When CaHfN2 in R-3m is calculated with r2SCAN, the C11 is 398 GPa, the C12 is 87.6 GPa, the C13 is 73.2 GPa, the C33 is 370 GPa, the C44 is 123 GPa and the C14 is 3.8 GPa.
When AgTeO3 in P21/c is calculated with r2SCAN, the C44 is 37.1 GPa, the C55 is 30.1 GPa, the C66 is 15.5 GPa, the C15 is -6.1 GPa, the C25 is 5.4 GPa and the C35 is -6.7 GPa.
We ran r2SCAN on LaY2Ni4Zn2 in C2/m and found that its C44 is 46.6 GPa, its C55 is 28.1 GPa, its C66 is 26.3 GPa, its C15 is -10.6 GPa, its C25 is 1.6 GPa and its C35 is 6.7 GPa.
We ran r2SCAN on BaZnBe2(BO3)2F2 in P-3 and found that its C15 is -12.7 GPa.
When Sr2AgZn3Sn4 in P-4m2 is calculated with r2SCAN, the C11 is 70.3 GPa, the C12 is 50.9 GPa, the C13 is 37.2 GPa, the C33 is 94.9 GPa and the C66 is 26.4 GPa.
When LiNb10O18 in P21/c is calculated with r2SCAN, the C44 is 110 GPa, the C55 is 94.0 GPa, the C66 is 114 GPa, the C15 is -1.8 GPa, the C25 is -2.0 GPa and the C35 is 5.5 GPa.
We ran r2SCAN on SrCuInP2 in C2/m and found that its C44 is 7.5 GPa, its C55 is 13.8 GPa, its C66 is 22.8 GPa, its C15 is 10.6 GPa, its C25 is 4.9 GPa and its C35 is 8.1 GPa.
When C9H10N4O in P-1 is calculated with r2SCAN+rVV10, the C44 is 4.8 GPa, the C55 is 10.3 GPa, the C66 is 8.1 GPa, the C14 is 5.4 GPa, the C15 is -10.1 GPa and the C16 is -8.6 GPa.
We ran r2SCAN on SrTiSi3O9 in P-6c2 and found that its C11 is 191 GPa, its C12 is 66.6 GPa, its C13 is 88.3 GPa, its C33 is 242 GPa and its C44 is 57.8 GPa.
When thulium manganite (TmMnO3) in Pnma is calculated with r2SCAN+U, the C44 is 75.2 GPa, the C55 is 83.4 GPa and the C66 is 104 GPa.
When Cu13Ge3WS16 in P-43n is calculated with r2SCAN, the C11 is 111 GPa, the C12 is 64.1 GPa and the C44 is 46.6 GPa.
When Li2SeO4·H2O in P21 is calculated with r2SCAN, the C46 is -0.1 GPa.